{"formula": "HfZr₂S₃Se₃", "sg": "No. 156", "xc": "HSE06+D3(BJ)", "cell volume (9 atoms) [Å³]": 202.6, "volume per atom [Å³]": 22.51}
{"formula": "FeCo₃AlSi", "sg": "No. 156", "xc": "r2SCAN", "volume of the conventional unit cell [Å³]": 66.18, "number of atoms in the cell": 6}
{"formula": "La4GeP2", "sg": "Cmcm", "xc": "r2SCAN", "unit-cell volume [Å³]": 843.5, "number of formula units Z": 4}
{"formula": "Al₅P₄As", "sg": "No. 119", "xc": "GFN1-xTB (tight binding)", "conventional cell volume [Å³]": 429.5, "number of formula units Z": 2}
{"formula": "cubic PbTiO₃", "xc": "SevenNet-l3i5+D3(BJ) (machine-learned potential)", "cell volume (Z = 1) [Å³]": 61.38, "volume per atom [Å³]": 12.28}
{"formula": "Li₂MgGeO₄", "sg": "No. 31", "xc": "r2SCAN", "volume of the unit cell [Å³]": 171.7, "number of atoms in the cell": 16, "volume per atom [Å³]": 10.73}
{"formula": "Sn₂Ge₂Sb₅", "sg": "No. 156", "xc": "r2SCAN+rVV10", "cell volume [Å³]": 2141, "number of formula units Z": 8}
{"formula": "PdPt₇Si₄", "sg": "No. 121", "xc": "HSE06", "unit cell volume [Å³]": 367.5, "number of atoms in the cell": 24}
{"formula": "YIrP₂", "sg": "No. 119", "xc": "r2SCAN", "unit cell volume (Z = 2) [Å³]": 145.2, "volume per atom [Å³]": 18.14}
{"formula": "Ca₄HgO₅", "sg": "No. 87", "xc": "r2SCAN", "unit cell volume [Å³]": 277.3, "number of atoms in the cell": 20, "volume per atom [Å³]": 13.86}
{"formula": "ScTi2Sn", "sg": "Cmcm", "xc": "r2SCAN+rVV10", "unit cell volume [Å³]": 325.3, "number of atoms in the cell": 16}
{"formula": "FrHgF₄", "sg": "No. 15", "xc": "r2SCAN", "volume of the unit cell [Å³]": 498.5, "number of formula units Z": 4}